the (110) Pt₃Pd₂ surface [I4/mmm] (7.8 Å thick) was studied in WC, where its electronic DOS in a window of about ±0.2 eV centered on the Fermi energy equals 1.769 states/eV per atom.
Within r2SCAN, ZnHf6N3 [P21/m] is found to have a density of states at the Fermi level with spin-orbit coupling of 0.45 per eV per atom and an atomisation energy per atom including spin-orbit effects of 6.40 eV per atom.